DFT results

| Crystal | Space group | Functional | Remark | Magnetic moment per formula unit [μB] |
|---|---|---|---|---|
| monoclinic KCuCl₃ | #14 | PBE | - | 0.00 |
| HfTiAl | P63/mmc | r2SCAN | - | 0.00 |
| monoclinic CaCrF₅ | #15 | MS0 | other calculations of this phase find no net moment | 3.00 |
| L12 PdNi3 | Pm-3m | WC | - | 2.41 |
| monoclinic Dy₂GaSi | #11 | r2SCAN | 4f moments left out; the magnetic order is undecided | 0.49 |
| cubic MgAg₂Sn | #225 | r2SCAN | - | 0.00 |
| Li2CuF4 | Cmce | r2SCAN | - | 0.00 |
| orthorhombic RbCuHfTe₃ | #63 | r2SCAN+rVV10 | - | 0.00 |
| rhombohedral FePO₃ | #160 | PBE+U | - | 0.00 |
| tetragonal CsRbF₂ | #123 | r2SCAN+rVV10 | - | 0.00 |
| Sc2OsPd | Fm-3m | r2SCAN | - | 0.00 |
| tetragonal Fe₃Pt₅Si | #123 | r2SCAN | - | 10.76 |